Simulation summary

Crystal; Symmetry; Theory; Cell volume V (8 atoms) [Å³]; Volume per atom [Å³]
SrPt; Pnma, #62; r2SCAN; 211.4; 26.42